## orthorhombic chromium monoboride
revPBE results
magnetic moment per atom: 0.00 Bohr magnetons per atom

## MgSn<sub>5</sub>Si<sub>4</sub>Se<sub>12</sub> (P312)
r²SCAN+rVV10 results
magnetic moment per atom: 0.00 Bohr magnetons per atom

## VCoPtPd (I-4m2), (100) surface, 5.6 Å thick film
DFT (PBEsol) results
remark: doubtful
magnetic moment per atom: 0.03 Bohr magnetons per atom

## Fe<sub>2</sub>CoMn<sub>3</sub> (P2/m), at 12 GPa
DFT (PBEsol) results
magnetic moment per atom: 0.00 Bohr magnetons per atom

## V3Cr2Ru (P4/mmm)
DFT (r2SCAN) results
magnetic moment per atom: 0.10 Bohr magnetons per atom

## VS<sub>2</sub>Cl<sub>2</sub> (C2/m)
r²SCAN+rVV10 results
magnetic moment per atom: 0.00 Bohr magnetons per atom

## MnGeF<sub>4</sub> (Pmn2<sub>1</sub>)
r²SCAN+U results
magnetic moment per atom: 0.00 Bohr magnetons per atom

## AcAu3 (P63/mmc)
DFT (r2SCAN) results
magnetic moment per atom: 0.00 Bohr magnetons per atom

## La<sub>5</sub>Sc<sub>4</sub>Ag<sub>4</sub> (I4/m)
DFT (r2SCAN) results
magnetic moment per atom: 0.23 Bohr magnetons per atom

## Ra<sub>4</sub>TiO<sub>6</sub> (Amm2)
DFT (r2SCAN) results
magnetic moment per atom: 0.00 Bohr magnetons per atom

## BaAuGa (P2<sub>1</sub>3)
DFT (r2SCAN) results
magnetic moment per atom: 0.00 Bohr magnetons per atom

## V<sub>12</sub>RhPt<sub>3</sub> (Pmmm)
DFT (r2SCAN) results
magnetic moment per atom: 0.00 Bohr magnetons per atom

## Na2CaMnAl2(PO4)2(OH)2F4 (P-1)
r²SCAN+U results
magnetic moment per atom: 0.00 Bohr magnetons per atom

## MnPb<sub>4</sub> (Im-3m)
hybrid DFT (HSE06) results
magnetic moment per atom: 0.85 Bohr magnetons per atom

## Cs2RbFeCl6 (Fm-3m)
r²SCAN+U+rVV10 results
magnetic moment per atom: 0.00 Bohr magnetons per atom

## Ba<sub>2</sub>PaOsO<sub>8</sub> (P-1)
DFT (r2SCAN) results
magnetic moment per atom: 0.00 Bohr magnetons per atom

## Th<sub>4</sub>Zr<sub>3</sub>MoSb<sub>4</sub> (C2/m)
DFT (r2SCAN) results
magnetic moment per atom: 0.00 Bohr magnetons per atom

## VS2 (I-4m2)
DFT (r2SCAN) results
magnetic moment per atom: 0.33 Bohr magnetons per atom

## ZrI2 (P63/mmc)
HSEsol results
magnetic moment per atom: 0.00 Bohr magnetons per atom

## CdBi<sub>3</sub> (Im-3m)
r²SCAN+rVV10 results
magnetic moment per atom: 0.00 Bohr magnetons per atom

## Rb<sub>3</sub>TeF (Pm-3m)
r²SCAN+rVV10 results
magnetic moment per atom: 0.00 Bohr magnetons per atom

## Cu5Si2S (P21/m)
DFT (r2SCAN) results
magnetic moment per atom: 0.00 Bohr magnetons per atom

## C15 TmPt<sub>2</sub>
B3LYP results
remark: 4f moments left out
magnetic moment per atom: 0.09 Bohr magnetons per atom

## CsKMoBr<sub>6</sub> (F-43m), lattice fixed to that of CsKUBr<sub>6</sub>
PBEsol+SOC results
magnetic moment per atom: 0.22 Bohr magnetons per atom